Calculated properties

| compound | symmetry | functional | remark | net magnetic moment [μB/formula unit] |
|---|---|---|---|---|
| YMnSiN | P4/nmm | DFT (PBEsol) | other calculations of this phase find no net moment | 1.21 |